Crystal; Space group; Method; Lattice thermal conductivity along the most conductive direction at 300 K (r2SCAN) [W m-1 K-1]
ZnSrOTe; P6₃mc; r2SCAN; 5.89